Simulation summary

| Compound | Symmetry | Method | Result |
|---|---|---|---|
| barium titanium oxide | No. 194 | DFT-r2SCAN | EFG Vzz (Ti) -1.11 ×10²¹ V/m²; Ti quadrupolar asymmetry parameter ηQ 0.00; modulus of the titanium nuclear quadrupole coupling e²Qq/h 6.64 MHz; highest zero-field quadrupole resonance frequency of the Ti nuclei 1.42 MHz |
| C18H30O2 | No. 2 | r2SCAN+rVV10 | EFG Vzz (O) 17.9 ×10²¹ V/m²; O quadrupolar asymmetry parameter ηQ 0.70; modulus of the oxygen nuclear quadrupole coupling e²Qq/h 11.1 MHz; highest zero-field quadrupole resonance frequency of the O nuclei 3.07 MHz |
| CaZnSiO4 | Cmcm | DFT-r2SCAN | EFG Vzz (Ca) 2.76 ×10²¹ V/m²; Ca quadrupolar asymmetry parameter ηQ 0.73; modulus of the calcium nuclear quadrupole coupling e²Qq/h 2.72 MHz; highest zero-field quadrupole resonance frequency of the Ca nuclei 0.551 MHz; EFG Vzz (Zn) -7.66 ×10²¹ V/m²; Zn quadrupolar asymmetry parameter ηQ 0.80 |
| TiIrSe4 | No. 12 | r2SCAN+rVV10 | EFG Vzz (Ti) -4.03 ×10²¹ V/m²; Ti quadrupolar asymmetry parameter ηQ 0.69; modulus of the titanium nuclear quadrupole coupling e²Qq/h 24.1 MHz; highest zero-field quadrupole resonance frequency of the Ti nuclei 4.90 MHz |